Calculated properties

La0.5Y0.5O0.91N0.39 on a gallium nitride substrate | DFT-r2SCAN (remark: a learned potential made the glass) | insulator density 5.475 g/cm³ | insulator's optical permittivity 4.815
Zn0.8Ga0.2O1.1 on a gallium nitride substrate | DFT-r2SCAN (remark: a learned potential made the glass) | insulator density 5.078 g/cm³ | insulator's optical permittivity 3.863
Hf0.5Si0.5O1.45N0.36 on a 4H-SiC substrate | DFT-r2SCAN (remark: a learned potential made the glass) | insulator density 5.659 g/cm³ | insulator's optical permittivity 3.457
AlYO3 on a 4H-SiC substrate | DFT-r2SCAN (remark: a learned potential made the glass) | insulator density 4.063 g/cm³ | insulator's optical permittivity 3.221
Si0.8Sc0.2O1.9 on a 4H-SiC substrate | DFT-r2SCAN (remark: a learned potential made the glass) | insulator density 2.40 g/cm³ | insulator's optical permittivity 2.38
Sn0.7Si0.3O2 on a gallium nitride substrate | DFT-r2SCAN (remark: a learned potential made the glass) | insulator density 4.579 g/cm³ | insulator's optical permittivity 3.142
Ca0.6Si0.4O1.4 on a 4H-SiC substrate | DFT-r2SCAN (remark: a learned potential made the glass) | insulator density 2.735 g/cm³ | insulator's optical permittivity 2.666